Simulation summary

Q: What does GFN1-xTB (tight binding) give for In2GaAlN4 (indium gallium aluminum nitride) [P3m1]?
A: The unit cell volume is 119.1 Å³ and the number of formula units Z is 1.

Task: estimate the HISS result for SrV2O5 (strontium vanadium oxide) [Pmmn].
Answer: unit cell volume (16 atoms) 213.0 Å³ and volume per atom 13.31 Å³

Q: What does r²SCAN give for double perovskite Ba2LuIrO6?
A: The unit cell volume is 568.8 Å³ and the number of formula units Z is 4.

Q: What does GGA-PBEsol give for CV2 [P-3m1]?
A: The unit cell volume (3 atoms) is 31.96 Å³.

Q: What does PET-MAD-S 1.6 (machine-learned potential) give for In2GaAlAs4 (indium gallium aluminum arsenide) [I-4]?
A: The unit cell volume (16 atoms) is 407.4 Å³.

Q: What does PET-OMat-S (machine-learned potential) give for MgCd7O8 (magnesium cadmium oxide) [P3m1]?
A: The unit cell volume is 262.2 Å³ and the number of formula units Z is 1.

Q: What does HSE give for Cs4AuCl3 [Pm-3m]?
A: The unit cell volume is 362.7 Å³ and the number of atoms in the cell is 8.

Q: What does GGA-PBE give for YAlO3 perovskite?
A: The unit cell volume is 208.7 Å³ and the number of formula units Z is 4.

Task: estimate the r²SCAN result for intermetallic ZrW7 [Im-3m].
Answer: unit cell volume 262.4 Å³ and number of formula units Z 2

Q: What does r²SCAN give for intermetallic Pd2AuTl [P4/mmm]?
A: The unit cell volume (4 atoms) is 69.20 Å³ and the volume per atom is 17.30 Å³.

Task: estimate the PET-OMAD-S (machine-learned potential) result for Sc2PdSi2 (scandium palladium silicide) [P4/mbm].
Answer: unit cell volume 165.2 Å³, number of formula units Z 2 and volume per atom 16.52 Å³

Task: estimate the r²SCAN result for In7GaSe8 (indium gallium selenide) [P63mc].
Answer: unit cell volume 967.7 Å³ and number of formula units Z 2